Calculated properties

Compound & Method & Volume of the unit cell (Z = 4) [Å³] \\
\hline
rock-salt scandium phosphide & PBEsol & 144.9 \\